First-principles data

At the DFT-r2SCAN level, BaPd4Sn12 (space group No. 204) shows a N_5d(E_F) of Ba in states/(eV·Ba atom) of 0.34, a N_4d(E_F) of Pd in states/(eV·Pd atom) of 0.096, a N_5s(E_F) of Sn in states/(eV·Sn atom) of 0.038 and a N_5p(E_F) of Sn in states/(eV·Sn atom) of 0.47.

According to DFT-r2SCAN, Fe3Ir (space group R-3m) has a N_3d(E_F) of Fe in states/(eV·Fe atom) of 0.31 and a N_5d(E_F) of Ir in states/(eV·Ir atom) of 0.37.